Calculated properties

| formula | symmetry | functional | result |
|---|---|---|---|
| AuCs3S | Pnma | r2SCAN+rVV10 | zz component of the S electric-field-gradient tensor in its principal axis system 0.89 ×10²¹ V/m²; ηQ(S) 0.27; S quadrupolar coupling magnitude 1.50 MHz; maximum sulfur nuclear quadrupole resonance (NQR) frequency 0.758 MHz |
| RuLaCa2 | Pnma | DFT (r2SCAN) | zz component of the La electric-field-gradient tensor in its principal axis system 21.3 ×10²¹ V/m²; La quadrupolar coupling magnitude 106 MHz; maximum lanthanum nuclear quadrupole resonance (NQR) frequency 22.6 MHz |
| Pd2BaTe4 | P2_1/m | r2SCAN+rVV10 | zz component of the Ba electric-field-gradient tensor in its principal axis system -4.27 ×10²¹ V/m²; ηQ(Ba) 0.14; Ba quadrupolar coupling magnitude 24.3 MHz; maximum barium nuclear quadrupole resonance (NQR) frequency 12.2 MHz |
| AgLuBaSe3 | Cmcm | r2SCAN+rVV10 | zz component of the Ag electric-field-gradient tensor in its principal axis system -2.30 ×10²¹ V/m²; ηQ(Ag) 0.96; zz component of the Ba electric-field-gradient tensor in its principal axis system 0.44 ×10²¹ V/m²; ηQ(Ba) 0.87; Ba quadrupolar coupling magnitude 2.53 MHz; maximum barium nuclear quadrupole resonance (NQR) frequency 1.42 MHz |